formula & space group & functional & result \\
\hline
Hf3TiNi4Si4 & P-43m, #215 & DFT (PBEsol) & conventional cell volume 182.6 Å³; number of formula units Z 1; volume per atom 15.22 Å³ \\
silver zinc phosphate & I-4, #82 & DFT (r2SCAN) & cell volume V 189.4 Å³; number of formula units Z 2 \\
TiTaB4 & Cmcm, #63 & DFT (r2SCAN) & cell volume (Z = 4) 211.4 Å³; volume per atom 8.810 Å³ \\
VHf2SSe5 & Cm, #8 & rev-vdW-DF2 & cell volume V 407.7 Å³; number of formula units Z 2 \\
Sr2PdTeO6 & I4/m, #87 & PET-OMat-S (machine-learned potential) & conventional cell volume (Z = 2) 275.8 Å³ \\
Ca2YMgO & P4/mmm, #123 & DFT (r2SCAN) & volume of the conventional unit cell 120.7 Å³; number of atoms in the cell 5 \\
HgSn4Se5 & I4/m, #87 & DFT (LDA) & unit-cell volume 498.7 Å³; number of formula units Z 2 \\
Er4Mn3Ni13B4 & Amm2, #38 & DFT (r2SCAN) & cell volume V 596.2 Å³; number of atoms in the cell 48 \\
ScBN2 & R3m, #160 & PET-MAD-S 1.6 (machine-learned potential) & cell volume V (hexagonal axes, Z = 3) 121.0 Å³; volume per atom 10.09 Å³ \\
Cs2Na2OAt2 & I4/mmm, #139 & HSE12s+SOC & cell volume 525.5 Å³; number of atoms in the cell 14 \\
C30H40CoN6 & P-1, #2 & r2SCAN+rVV10 & unit-cell volume (Z = 1) 674.5 Å³ \\
paraelectric CDP & - & optB88-vdW & volume of the conventional unit cell 228.6 Å³; number of atoms in the cell 16; volume per atom 14.29 Å³ \\
MgSn2S3 & P-3m1 & TM & unit cell volume (6 atoms) 131.6 Å³ \\
zinc-blende InAs & F-43m & RPBE & unit cell volume 244.7 Å³; number of atoms in the cell 8 \\
BiSbTe3 & P2/m, #10 & PBE+D3(BJ) & conventional cell volume (10 atoms) 328.7 Å³ \\
fluorite-type SiO2 & Fm-3m & rigid-ion Morse (force field) & volume of the unit cell (12 atoms) 98.21 Å³ \\